## SnCaK$_4$Se$_2$Te$_2$ (Pm)
PET-OMat-S+D3(BJ) (machine-learned potential) results
cell volume: 401.5 Å³
number of atoms in the cell: 10

## GaGe$_2$Bi (I$\bar{4}$2d)
DFT-r2SCAN results
unit-cell volume (16 atoms): 439.7 Å³

## AlInCs$_2$F$_6$ (Fm$\bar{3}$m)
r2SCAN+rVV10 results
unit-cell volume (40 atoms): 714.0 Å³

## In$_8$P$_5$Sb$_3$ (Pm)
DFT-PBE results
unit cell volume: 479.9 Å³
number of formula units Z: 1

## NaCNS (Pbcm)
DFT-PBEsol results
cell volume: 279.7 Å³
number of formula units Z: 4
volume per atom: 17.48 Å³

## LiCa$_2$C$_3$H (P4/mbm)
DFT-r2SCAN results
unit cell volume: 172.9 Å³
number of formula units Z: 2

## SnGe$_2$O$_6$ (C222)
rigid-ion Morse (force field) results
unit cell volume: 345.7 Å³
number of formula units Z: 2
volume per atom: 19.20 Å³

## Bi(OH)Te·2H$_2$O (Cm)
optB86b-vdW results
unit-cell volume (Z = 2): 287.4 Å³